First-principles data

compound; space group; functional; calculated band gap by G0W0, before the exciton [eV]
calcium hexaluminate (CaAl₁₂O₁₉); P6₃/mmc, No. 194; G0W0@r2SCAN, before the exciton; 7.82